At the DFT (r2SCAN) level, hexagonal Cd$_{2}$Dy (space group P6/mmm) shows a unit-cell volume of 72.00 Å³ and a number of atoms in the cell of 3.
At the r²SCAN0 level, hexagonal AgGdGe (space group P$\bar{6}$2m) shows a cell volume (9 atoms) of 190.2 Å³ and a volume per atom of 21.13 Å³.
According to DFT (r2SCAN), Na3N (space group Pnma) has a conventional cell volume (16 atoms) of 284.6 Å³.
At the rev-vdW-DF2 level, SiCl3 (space group R-3) shows a unit cell volume (hexagonal axes, 24 atoms) of 681.2 Å³.